Computed values

Compound, Symmetry, System, Theory, Result
Ba3SnO5, I4/mcm, holes, HSE06 + SOC, peak thermoelectric power factor per relaxation time at 300 K 44 ×10¹⁰ W/(m K² s); peak thermoelectric power factor per relaxation time at 600 K 77 ×10¹⁰ W/(m K² s); peak thermoelectric power factor per relaxation time at 900 K 91 ×10¹⁰ W/(m K² s)
stannite-type Cu2ZnGeS4, -, -, AFQMC on cohesion (with the RPA's size correction), atomisation energy per atom calculated with AFQMC 3.69 eV atom⁻¹; relative correlation contribution to the cohesive energy 48 %
Dy2CuB8O16, P21/c, -, r2SCAN, vib. free energy (50 K) 113 meV atom⁻¹; vib. free energy (100 K) 112 meV atom⁻¹; vib. free energy (200 K) 106 meV atom⁻¹; vib. free energy (298 K) 95 meV atom⁻¹; vib. free energy (600 K) 33 meV atom⁻¹; vib. free energy (1000 K) -97 meV atom⁻¹
ZnRuTeO6, "P4_2nm, no. 102", -, r2SCAN, E_hull 0.0 meV atom⁻¹; energy of cohesion 4.25 eV atom⁻¹; crystal density 6.59 g/cm³; formation energy per atom including spin-orbit coupling -1.230 eV atom⁻¹